Calculated properties

Ga3AlN4 (Cm), holes; PBEsol on HSE06 bands + spin-orbit coupling; drift mobility at 300 K 51 cm²/Vs; μw (300 K) 150 cm²/Vs; diffusion constant at 300 K 1.3 cm²/s; carrier momentum relaxation time τm at T = 300 K 50 fs; percent of resistivity from LA and TA phonons (rounded to the nearest 5%) 30; conductivity effective mass m*c at T = 300 K 1.7 m_0
GaAl₃As₄ (P-43m), electron transport; PBEsol on HSE06 bands; drift mobility at 300 K 2000 cm²/Vs; μw (300 K) 130 cm²/Vs; diffusion constant at 300 K 52 cm²/s; carrier momentum relaxation time τm at T = 300 K 190 fs; percent of resistivity from LA and TA phonons (rounded to the nearest 5%) 0.00; conductivity effective mass m*c at T = 300 K 0.17 m_0
zinc-blende CdSe (F-43m), electrons; PBEsol on HSE06 bands; drift mobility at 300 K 1000 cm²/Vs; μw (300 K) 38 cm²/Vs; diffusion constant at 300 K 26 cm²/s; carrier momentum relaxation time τm at T = 300 K 69 fs; percent of resistivity from LA and TA phonons (rounded to the nearest 5%) 0.00; conductivity effective mass m*c at T = 300 K 0.12 m_0
MgCd₃Te₄ (P-43m), electron transport; PBEsol on HSE06 bands + spin-orbit coupling; drift mobility at 300 K 800 cm²/Vs; μw (300 K) 36 cm²/Vs; diffusion constant at 300 K 21 cm²/s; carrier momentum relaxation time τm at T = 300 K 61 fs; percent of resistivity from LA and TA phonons (rounded to the nearest 5%) 0.00; conductivity effective mass m*c at T = 300 K 0.13 m_0